Simulation summary

BaSr8 (I4/mmm) was studied in DFT (r2SCAN), where its density of electronic states at ε$_{F}$ equals 0.78 per eV per atom. cubic As$_{7}$Ga$_{8}$N (F$\bar{4}$3m) was studied in DFT (r2SCAN), where its specific heat c at T = 300 K equals 0.337 J/g·K. Na4(BrO3)(ClO3)3 (R3) was studied in DFT (r2SCAN), where its hole effective mass m$_{h}$* in the (001) plane equals 9.0 m0 and its m$_{h}$* (∥ c) equals 13 m0. orthorhombic CaCuSe$_{3}$Y (Cmcm) was studied in DFT (PBEsol), where its hole conductivity effective mass (directional harmonic mean) equals 0.531 m0.